DFT results

Task: estimate the r2SCAN+rVV10 result for NaLiCl2 (I41/amd, No. 141).
Answer: min. optical phonon freq. 56 1/cm, lowest polar phonon frequency 56 1/cm and wavenumber span over which the real part of the dielectric function ε1 is negative, within 30 to 330 cm⁻¹ 55 1/cm

Q: What does r2SCAN+rVV10 give for TlAl2AsSe6 (P1, No. 1)?
A: The min. optical phonon freq. is 24 1/cm, the highest optical phonon frequency for q → 0 including the nonanalytic term is 411 1/cm and the ν(Tl) for oscillation in unison with its own images is 31 1/cm.

Task: estimate the r2SCAN+rVV10 result for NaPb2SbTe4 (Cmmm, No. 65).
Answer: min. optical phonon freq. 32 1/cm and highest optical phonon frequency for q → 0 including the nonanalytic term 143 1/cm

Task: estimate the r²SCAN result for thallium bismuth sulfide (R-3m, No. 166).
Answer: min. optical phonon freq. 39 1/cm, lowest polar phonon frequency 39 1/cm and wavenumber span over which the real part of the dielectric function ε1 is negative, within 30 to 330 cm⁻¹ 73 1/cm

Q: What does r2SCAN+rVV10 give for ScBiPo3 (C2/m, No. 12)?
A: The min. optical phonon freq. is 31 1/cm and the highest optical phonon frequency for q → 0 including the nonanalytic term is 208 1/cm.

Q: What does r2SCAN+rVV10 give for AgYOS (P4/nmm)?
A: The min. optical phonon freq. is 19 1/cm, the highest optical phonon frequency for q → 0 including the nonanalytic term is 582 1/cm and the total width Δω of the hyperbolic spectral ranges is 324 1/cm.

Task: estimate the r2SCAN+rVV10 result for TlPbLaCl6 (P-6, No. 174).
Answer: min. optical phonon freq. 14 1/cm and frequency of the highest phonon mode 253 1/cm

Task: estimate the r2SCAN+rVV10 result for SrS4O13 (C2/c, No. 15).
Answer: min. optical phonon freq. 28 1/cm, highest optical phonon frequency for q → 0 including the nonanalytic term 1437 1/cm, total width Δω of the hyperbolic spectral ranges 457 1/cm and lowest polar phonon frequency 66 1/cm

Task: estimate the r2SCAN+rVV10 result for PbCl2-type tin(II) chloride.
Answer: min. optical phonon freq. 17 1/cm and highest optical phonon frequency for q → 0 including the nonanalytic term 260 1/cm

Task: estimate the r2SCAN+rVV10 result for Pb2GeS4 (P21/c, No. 14).
Answer: min. optical phonon freq. 28 1/cm and highest optical phonon frequency for q → 0 including the nonanalytic term 419 1/cm

Task: estimate the r2SCAN+rVV10 result for Ba2SeCl2 (P-3m1).
Answer: min. optical phonon freq. 65 1/cm and frequency of the highest phonon mode 208 1/cm

Q: What does r2SCAN+rVV10 give for Ti2O3(C2O4) (P2/m, No. 10)?
A: The min. optical phonon freq. is 151 1/cm, the highest optical phonon frequency for q → 0 including the nonanalytic term is 1655 1/cm, the total width Δω of the hyperbolic spectral ranges is 859 1/cm and the lowest polar phonon frequency is 161 1/cm.